DFT results

ScAlSe3 [Pnma] (for T = 300 K) was studied in r2SCAN+rVV10, where its κ_ph equals 7.5 W/m·K, its monoisotopic lattice thermal conductivity equals 7.7 W/m·K, its phonon thermal conductivity κ_ph in grains of size 100 nm equals 4.1 W/m·K, its lattice thermal diffusivity α_L equals 5.1 mm²/s, its isochoric volumetric heat capacity equals 1.48 MJ/(m³ K) and its anharmonic phonon linewidth as a percentage of phonon frequency (weighted by heat capacity) equals 0.97.
Within DFT (r2SCAN), Li2AgBrCl2 [Cmc21] is found to have an electron DOS effective mass of 0.47 m₀, a N_c at 300 K of 8e+18 cm⁻³, an energy separation between the two lowest conduction bands of 1.39 eV, a m_h of 2.4 m₀, a hole DOS mass m_dh of 15 m₀ and an effective DOS N_v (T = 300 K) of 1.5e+21 cm⁻³.
The 99Ru Mössbauer spectrum of Ni2RuRh5 [I4/mmm] was studied in DFT (r2SCAN), where its ruthenium isomer shift referenced to metallic ruthenium equals -0.08 mm/s, its quadrupole coupling eQV_zz at the Ru site equals 0.05 mm/s, its V_zz(Ru) equals 0.63 ×10²¹ V/m² and its electric field gradient asymmetry η at the ruthenium nucleus equals 0.00.
Ca2PdN [Cmcm] was studied in DFT (r2SCAN), where its G equals 28.9 GPa, its elastic modulus equals 75.0 GPa, its Poisson ratio equals 0.30, its D_calc equals 4.40 g/cm^3, its hydrostatic bulk modulus equals 61.7 GPa and its universal anisotropy index (5G_V/G_R + K_V/K_R − 6) equals 0.40.
Within DFT (r2SCAN), In7AlSb8 [F-43m] is found to have a constant-volume temperature coefficient of the bandgap at 300 K of -0.19 meV/K, a band gap ZPR at fixed lattice parameters of -18 meV and an explicit electron-phonon contribution to the E_g shift at 300 K (zero-point plus thermal) of -63 meV.
Ba4O3 [P-43m] was studied in r2SCAN+rVV10 and r2SCAN, where its conduction-band Fröhlich electron–phonon coupling constant equals 0.177, its electron polaron binding energy equals 6.2 meV, its conduction-band polaron mass equals 0.36 m₀, its valence-band Fröhlich constant equals 0.173, its hole-polaron binding energy E_b equals 6.1 meV and its polaron-renormalised hole mass equals 0.54 m₀.
Sn4C2TeSe [P-6m2] was studied in DFT (PBEsol), where its elastic stiffness coefficient c33 equals 120.9 GPa, its elastic stiffness coefficient c44 equals 43.90 GPa, its Poisson's ratio (Hill) equals 0.333, its polycrystalline longitudinal elastic wave velocity v_l equals 4.104 km/s, its polycrystalline transverse sound velocity equals 2.054 km/s and its Debye temperature Θ_D from the average sound velocity equals 253.5 K.
Cs3Sr2Br2Cl5 [I4/mmm] was studied in r2SCAN+rVV10, where its shortest Sr–Cl distance equals 2.80 Å, its shortest Sr–Br distance equals 2.98 Å, its shortest Cs–Br distance equals 3.53 Å and its shortest Cs–Cl distance equals 3.75 Å.
Within hybrid DFT (HSE06), interstitial Cl at the type-A NiSi2(111)/Si(111) interface (at a coverage of 1.95 × 10¹⁴ atoms cm⁻²) (remark: another sort of site lies lower; an idealized interface; the same calculation in r2SCAN failed its lab check) is found to have an interfacial segregation energy (Si bulk reference) of -0.64 eV, a bulk-to-interface segregation energy ΔE_seg (NiSi2 bulk reference) of -3.10 eV, a ΔE for impurity transfer (bulk Si → bulk NiSi2) of 2.46 eV and a change in electron barrier height upon doping of 0.01 eV.
Within r2SCAN+U+rVV10, Co2PuI8 [P-1] is found to have a volume per atom of 39 Å3/atom.
A small electron polaron in KAuSe [Cmcm] was studied in r2SCAN+rVV10, where its trapping energy equals 0.01 eV, its level depth from the CBM (E_CBM − E) equals 1.05 eV and its strain energy of the distorted lattice equals 1.04 eV.
The (001) facet of BaIrIn2 [Cmcm] (4.0 Å thick layer) was studied in WC, where its density of states N(E) averaged over approximately E_F ± 0.2 eV equals 0.918 states/eV per atom.